First-principles data

When BiAg3Y2S6 [C2/m] is calculated with r2SCAN, the EFG tensor eigenvalue V_zz for Y is 2.35 ×10²¹ V/m², the electric field gradient asymmetry η at the yttrium nucleus is 0.16, the EFG tensor eigenvalue V_zz for Bi is 2.34 ×10²¹ V/m², the electric field gradient asymmetry η at the bismuth nucleus is 0.71, the Bi quadrupolar coupling magnitude is 23.9 MHz and the highest ν_NQR(Bi) is 3.81 MHz.